First-principles data

compound	space group	method	result
Na13Hg5	I4/m	DFT (PBE)	ρ 4.02 g/cm^3; formation energy ΔEcp relative to the most competing phases 6 meV per atom; crystal binding energy relative to isolated atoms 1.00 eV/atom; density of states at the Fermi energy 0.38 per eV per atom
CaMg2NiO4	P4/mmm	DFT (PBE)	ρ 4.08 g/cm^3; formation energy ΔEcp relative to the most competing phases 173 meV per atom; crystal binding energy relative to isolated atoms 4.89 eV/atom
Cs2LaF5	I-4m2	r2SCAN meta-GGA	ρ 4.05 g/cm^3; crystal binding energy relative to isolated atoms 4.78 eV/atom
Cs2K4Au3S2	Immm	DFT-LDA	ρ 5.31 g/cm^3; density of states at the Fermi energy 0.12 per eV per atom